DFT results

InGa3As3Sb (Pm, monoclinic), using the InGa3P3Sb cell parameters | PET-OMat-S (machine-learned potential) | lowest optical phonon frequency at Γ (imaginary shown as negative): 18.32 cm-1
MgAg2GeTe4 (I-42m, tetragonal) | r2SCAN | lowest optical phonon frequency at Γ (imaginary shown as negative): 31.65 cm-1
KNaCu2Br4 (I222, orthorhombic) | PBEsol | lowest optical phonon frequency at Γ (imaginary shown as negative): 38.74 cm-1 | mean high-frequency relative permittivity: 3.689 | directionally averaged long-wavelength refractive index: 1.921
Zr6CoSe2 (P-62m, hexagonal) | MACE-MPA-0 (machine-learned potential) | lowest optical phonon frequency at Γ (imaginary shown as negative): 81.79 cm-1
Cd2MgS2Te (Imm2, orthorhombic) | HSE06 | lowest optical phonon frequency at Γ (imaginary shown as negative): 54.15 cm-1
Co3IrGeSi3 (R3, rhombohedral) | PBEsol | lowest optical phonon frequency at Γ (imaginary shown as negative): 136.3 cm-1
CaCuF6 (R-3, rhombohedral), (0001) in-plane biaxial strain of +0.8% | r2SCAN | lowest optical phonon frequency at Γ (imaginary shown as negative): -368.9 cm-1
Y3GeTe2 (Immm, orthorhombic) | PET-OMat-S (machine-learned potential) | lowest optical phonon frequency at Γ (imaginary shown as negative): 55.05 cm-1
YClBr2 (C2/m, monoclinic), (001) in-plane biaxial strain of +1.5% | PET-MAD-S 1.6+D3(BJ) (machine-learned potential) | lowest optical phonon frequency at Γ (imaginary shown as negative): 40.84 cm-1
Zn5HgO6 (C2/m, monoclinic) | r2SCAN | lowest optical phonon frequency at Γ (imaginary shown as negative): 27.40 cm-1
In2Al2P3As (R3m, rhombohedral), (0001) in-plane biaxial strain of +3% | LDA | lowest optical phonon frequency at Γ (imaginary shown as negative): 42.19 cm-1
Rb4TlF5 (I4, tetragonal) | PET-MAD-S 1.6 (machine-learned potential) | lowest optical phonon frequency at Γ (imaginary shown as negative): 49.92 cm-1
Lu2IClBr4 (P1, triclinic) | PET-OMat-S+D3(BJ) (machine-learned potential) | lowest optical phonon frequency at Γ (imaginary shown as negative): 40.51 cm-1
BaV2As2O11 (R-3m, rhombohedral), using the BaTa2As2O11 cell parameters | MACE-MPA-0 (machine-learned potential) | lowest optical phonon frequency at Γ (imaginary shown as negative): -421.0 cm-1
Ca3CdO4 (Pmmm) | PBEsol | lowest optical phonon frequency at Γ (imaginary shown as negative): 106.0 cm-1
HfAu4 (I4/m, tetragonal) | PBEsol | lowest optical phonon frequency at Γ (imaginary shown as negative): 78.50 cm-1